Computed values

| compound | symmetry | functional | remark | result |
|---|---|---|---|---|
| Ti2Ta3Rh | C2/m | r²SCAN | - | unit-cell volume 401.0 Å³; number of atoms in the cell 24 |
| MgNi3C | Pm-3m | PBEsol | - | unit-cell volume (Z = 1) 53.65 Å³; volume per atom 10.73 Å³ |
| Hf2Si | P6_3/mmc | r²SCAN | - | unit-cell volume 109.2 Å³; number of atoms in the cell 6 |
| AgRe3Se5 | P-1 | r²SCAN+rVV10 | - | cell volume 405.2 Å³; number of formula units Z 2 |
| Na3VO4 | Pmn2_1 | r²SCAN | - | cell volume V (Z = 2) 235.2 Å³ |
| trirutile LiV2F6 | - | r²SCAN+U | - | unit cell volume (Z = 2) 202.0 Å³ |
| MgSn2 | C2/c | PET-MAD-S 1.6 (machine-learned potential) | doubtful | volume of the unit cell (12 atoms) 296.1 Å³; volume per atom 24.68 Å³ |
| Mn3Pt | Pm-3m | PET-OMat-S (machine-learned potential) | - | unit cell volume (Z = 1) 52.34 Å³; volume per atom 13.08 Å³ |
| RbIrSe2 | R-3m | r²SCAN | - | volume of the conventional unit cell (hexagonal axes, 12 atoms) 289.8 Å³; volume per atom 24.15 Å³ |
| MgCdS2 | P4/mmm | HSEsol | - | conventional cell volume 74.37 Å³; number of formula units Z 1; volume per atom 18.59 Å³ |
| NiMnRh2O6 | R3 | r²SCAN+U | - | unit-cell volume (hexagonal axes, Z = 3) 302.7 Å³ |
| Ti6N | P-31m | PET-MAD-S 1.6 (machine-learned potential) | - | unit cell volume (Z = 1) 108.5 Å³ |
| NaGe3P3 | Pmc21 | r²SCAN | - | volume of the conventional unit cell (14 atoms) 319.8 Å³; volume per atom 22.84 Å³ |
| K4CuO4 | I4/m | r²SCAN+rVV10 | - | unit cell volume (Z = 2) 309.8 Å³; volume per atom 17.21 Å³ |
| MgCd3S2Se2 | Pm | PBEsol+U | - | volume of the conventional unit cell (8 atoms) 207.3 Å³ |
| CoCu2Al | Immm | EAM (force field) | - | cell volume V 102.8 Å³; number of atoms in the cell 8 |
| antifluorite K2Te | - | PBE | - | conventional cell volume 557.8 Å³; number of formula units Z 4; volume per atom 46.48 Å³ |
| CaAu5Si2 | Immm | PBEsol | - | unit-cell volume 297.0 Å³; number of atoms in the cell 16 |
| LaWN2 | P4/mmm | r²SCAN | - | unit cell volume (4 atoms) 57.59 Å³; volume per atom 14.40 Å³ |
| PbSn4 | I-4m2 | PET-MAD-S 1.6 (machine-learned potential) | - | unit-cell volume (20 atoms) 737.0 Å³ |
| Hg3SSe2 | Cmc21 | BLYP | - | volume of the unit cell (24 atoms) 771.0 Å³; volume per atom 32.12 Å³ |
| CdB2Te4 | I422 | PBEsol | - | unit cell volume 343.0 Å³; number of atoms in the cell 14; volume per atom 24.50 Å³ |
| Zr5Li | P4/mmm | HSE06 | - | unit-cell volume 134.9 Å³; number of atoms in the cell 6 |
| antifluorite Li2Se | - | PBEsol | - | volume of the conventional unit cell 210.3 Å³; number of formula units Z 4 |
| BaCaAs2 | P-62m | r²SCAN | - | cell volume 377.8 Å³; number of formula units Z 3 |
| Rb2NiTe2 | Immm | AM05 | - | unit cell volume 335.5 Å³; number of atoms in the cell 10 |
| Sr4SnTe5 | R-3m | HSE06 | - | unit cell volume (hexagonal axes, 30 atoms) 1098 Å³ |
| RbLi2Sb | R-3m | HSE06 | - | conventional cell volume (hexagonal axes, Z = 3) 359.8 Å³ |
| BaIrPdO6 | P312 | r²SCAN | - | volume of the conventional unit cell (Z = 1) 136.5 Å³; volume per atom 15.16 Å³ |
| OsSb2 | Pnnm | rev-vdW-DF2 | - | volume of the conventional unit cell (6 atoms) 130.9 Å³; volume per atom 21.82 Å³ |
| NiSe2O7 | P-1 | r²SCAN+U+rVV10 | - | unit cell volume (20 atoms) 271.2 Å³ |
| Ni3Sn4 | C2/m | HSE06 | - | unit cell volume 246.1 Å³; number of atoms in the cell 14 |